DFT results

| Formula | Space group | Method | Result |
|---|---|---|---|
| Cd12CoAs23 | P1, triclinic | r²SCAN+rVV10 | cell volume (36 atoms) 889.6 Å³; volume per atom 24.71 Å³ |
| Sn4GeTe4Se | R3m, rhombohedral | r²SCAN+rVV10 | cell volume V (hexagonal axes) 899.7 Å³; number of formula units Z 3; volume per atom 29.99 Å³ |
| ordered Rb0.5Li0.5GaS2 | I-4, tetragonal | PET-OMAD-S (machine-learned potential) | volume of the unit cell (16 atoms) 372.6 Å³ |
| Pt6TiIn | P4/mmm, tetragonal | rev-vdW-DF2 | volume of the unit cell (Z = 1) 126.3 Å³ |
| PtFrF6 | R-3m, rhombohedral | r²SCAN-L | unit-cell volume (hexagonal axes) 439.4 Å³; number of formula units Z 3; volume per atom 18.31 Å³ |
| Cu3FeTa4 | P4/mmm, tetragonal | DFT (PBEsol) | unit cell volume (Z = 1) 115.1 Å³ |
| W3Ta2Ti | P-3m1, trigonal | r2SCAN meta-GGA | conventional cell volume 99.24 Å³; number of formula units Z 1 |
| wurtzite InP | P63mc | r2SCAN meta-GGA | cell volume 103.0 Å³; number of formula units Z 2; volume per atom 25.76 Å³ |
| 4H-RuBaO3 | P63/mmc, hexagonal | r2SCAN meta-GGA | cell volume V 270.0 Å³; number of formula units Z 4 |
| Ba | I4/mmm, tetragonal | DFT (PBEsol) | volume of the conventional unit cell (2 atoms) 116.4 Å³ |
| CoLa2O5 | Pnma, orthorhombic | r²SCAN+U | volume of the unit cell (32 atoms) 481.3 Å³ |
| Ho3Cu4Sn4 | C2/m | r2SCAN meta-GGA | unit cell volume 445.5 Å³; number of formula units Z 2; volume per atom 20.25 Å³ |